First-principles data

## F<sub>4</sub>InLi (space group I4<sub>1</sub>/a, #88)
r2SCAN meta-GGA results
D<sub>calc</sub>: 5.01 g/cm³
cohesive energy: 4.20 eV per atom

## Cs<sub>3</sub>PuSb<sub>2</sub>Te<sub>6</sub> (space group C2/m, #12)
r²SCAN+rVV10 results
magnitude of the Pu spin magnetic moment with spin-orbit coupling: 4.80 μ_B

## AgCuHgS<sub>4</sub>Si (space group I-4, #82)
r2SCAN meta-GGA results
energy above the hull (EAH): 7 meV/atom
cohesive energy: 3.42 eV per atom
D<sub>calc</sub>: 5.30 g/cm³
formation enthalpy with spin-orbit coupling: -0.454 eV per atom

## double perovskite La<sub>2</sub>NiO<sub>6</sub>Ti
r2SCAN meta-GGA results
ΔH<sub>f</sub>: -3.21 eV per atom

## Ir<sub>3</sub>W<sub>2</sub>Zn (space group P4/mmm, #123)
r2SCAN meta-GGA results
modulus of rigidity: 162 GPa
elastic modulus (E): 412 GPa
Poisson's ratio ν: 0.27
D<sub>calc</sub>: 19.3 g/cm³
bulk modulus (K): 295 GPa
universal anisotropy: 0.44

## HfS<sub>2</sub>Se<sub>4</sub>Ti<sub>2</sub> (space group P3m1, #156)
SCAN+rVV10 results
remark: doubtful: it includes the strain energy of another functional's geometry
ΔH<sub>f</sub>: -1.44 eV per atom

## K2TlCeCl6 (space group P21/c)
r²SCAN+U results
minimum cerium–chlorine bond distance d<sub>min</sub>: 2.76 angstrom
minimum thallium–chlorine bond distance d<sub>min</sub>: 3.11 angstrom
minimum potassium–chlorine bond distance d<sub>min</sub>: 3.15 angstrom

## Al<sub>3</sub>Si<sub>4</sub>Y<sub>2</sub> (space group Cmce, #64)
r2SCAN meta-GGA results
yttrium electric field gradient (V<sub>zz</sub>): 0.76 ×10²¹ V/m²
η<sub>Q</sub>(Y): 0.15

## H<sub>6</sub>LiNa<sub>2</sub>Rh (space group P-3m1, #164)
HSE06+BSE results
energy of the first bright exciton: 3.634 eV
n at 589 nm including e–h interaction: 2.063

## GeSi (space group P-6m2, #187), [0001], [11-20] shear strain component = +2.4%
SCAN+rVV10 results
energy difference ΔE with respect to the unstrained lattice: 1.916 meV/atom
τ<sub>shear</sub>: 1.297 GPa

## Ge<sub>5</sub>Se<sub>4</sub>Te (space group C2/m, #12)
HSE06 + SOC results
conduction-band effective mass: 0.15 m0

## HfRuZr (space group I4mm, #107)
PET-OMat-S (machine-learned potential) results
polycrystalline shear modulus in the Voigt-Reuss-Hill approximation: 63.95 GPa
E<sub>Hill</sub>: 166.8 GPa
second-order elastic constant C<sub>11</sub>: 273.8 GPa
second-order elastic constant C<sub>12</sub>: 78.89 GPa
second-order elastic constant C<sub>13</sub>: 90.49 GPa
second-order elastic constant C<sub>33</sub>: 214.4 GPa

## Nb2C (space group Pnma)
r2SCAN meta-GGA results
density of states at the Fermi energy: 0.20 per eV per atom

## Cu<sub>2</sub>MgS<sub>2</sub>Se<sub>2</sub>Sn (space group C2, #5)
PET-OMAD-S (machine-learned potential) results
lowest zone-center optical phonon frequency (negative if imaginary): 56.78 cm^-1

## CePtGa (space group Pnma)
r2SCAN meta-GGA results
second-order elastic constant C<sub>44</sub>: 44.6 GPa
second-order elastic constant C<sub>55</sub>: 16.5 GPa
second-order elastic constant C<sub>66</sub>: 25.6 GPa

## Ce<sub>3</sub>InPb<sub>2</sub>Pt<sub>2</sub>Rh (space group Amm2, #38)
r2SCAN meta-GGA results
minimum rhodium–indium bond distance d<sub>min</sub>: 2.78 angstrom
minimum rhodium–lead bond distance d<sub>min</sub>: 2.82 angstrom
minimum platinum–indium bond distance d<sub>min</sub>: 2.90 angstrom
minimum cerium–platinum bond distance d<sub>min</sub>: 3.04 angstrom

## PtOF2 (space group Pca21), Pt vacancy
r²SCAN+rVV10 with HSE06 band edges results
remark: further charges may be stable
Franck–Condon shift for hole capture at charge -2: 0.18 eV
spectral width of the emission at room temperature (h⁺ capture, initial q = -2): 0.25 eV

## KSe<sub>8</sub>Ta<sub>6</sub> (space group P-3, #147)
r2SCAN meta-GGA results
D<sub>calc</sub>: 9.43 g/cm³
formation energy ΔE<sub>cp</sub> relative to the most competing phases: 41 meV/atom
cohesive energy: 5.48 eV per atom
Fermi-level density of states: 0.14 per eV per atom

## CrIr<sub>3</sub> (space group P6<sub>3</sub>/mmc, #194), neutral antisite Ir on the Cr sublattice, supercell of 24 atoms
r²SCAN-L results
average DOS within approximately ±0.4 eV of the Fermi level: 0.888 states/eV per atom
spin polarisation of the electronic states near the Fermi level: 28.95 %
net spin magnetic moment per cell: 5.175 μ_B
maximum local spin moment: 1.747 μ_B

## C<sub>4</sub>HfV<sub>3</sub> (space group Pmm2, #25)
optB86b-vdW results
remark: doubtful: it includes the strain energy of another functional's geometry
ΔH<sub>f</sub>: -0.03 eV per atom

## LiNaO<sub>2</sub>Zn (space group P3m1, #156), under uniaxial strain of -3.6% in the [0001] direction, other dimensions fixed
HSEsol results
calculated energy gap: 3.42 eV

## AsBi<sub>2</sub>Ca<sub>6</sub>P (space group P2<sub>1</sub>/c, #14)
r²SCAN+rVV10 shifted to the HSE06 gap results
calculated absorption onset relative to the band gap: 0.16 eV
optical absorption edge at 10 μm⁻¹ (direct transitions only): 2.09 eV
α<sub>dir</sub>(589 nm): 11 per μm
ideal solar cell efficiency for a 0.5 μm thick absorber with direct absorption only: 28.4 %

## Y2O2(O2) (space group C2/m)
r2SCAN meta-GGA results
conduction-band effective mass: 1.40 m0

## 1L-PtSeTe/1L-HfNI
r²SCAN+rVV10 with HSE06 band edges results
CBM of PtSeTe relative to HfNI: 0.203 eV